{"compound": "orthorhombic RhCrAs2", "space_group": "Pmn21", "method": "r2SCAN", "electric field gradient V_zz at Cr [×10²¹ V/m²]": -2.21, "Cr-site field-gradient asymmetry parameter": 0.23, "magnitude of the Cr quadrupole coupling constant [MHz]": 8.02, "highest Cr NQR frequency [MHz]": 4.04, "electric field gradient V_zz at Rh [×10²¹ V/m²]": 0.97, "Rh-site field-gradient asymmetry parameter": 0.85}